Computed values

LaSb3S6 (P2_1/m), (10-2) surface plane / DFT (r2SCAN) / surface energy σ 0.15 J/m²
NaNiScF6 (P-31c) / r2SCAN+U shifted to the HSE06 gap / refractive index for 589 nm light polarised normal to the c axis 1.49 / n (E ∥ c, λ = 589 nm) 1.45
SrCrF4 (C2/c) / hybrid DFT (HSE06) / computed E_g^dir 4.78 eV
Ag4ZrSe4 (I-42m) / r2SCAN+rVV10 / ∂E_g/∂p 33.2 meV/GPa / computed slope of E_g versus the natural logarithm of volume -1.63 eV / computed direct band gap deformation potential ∂E_g,dir/∂ln V -1.15 eV / bulk modulus under hydrostatic loading 49.3 GPa